amorphous Hf80Nb20 oxide was studied in r²SCAN+rVV10 (remark: a learned potential made the glass), where its density equals 8.477 g/cm³, its Young's modulus equals 139 GPa, its mean coordination of the cations equals 6.47, its mean bond length equals 2.089 Å and its formation energy equals -3.54 eV/atom.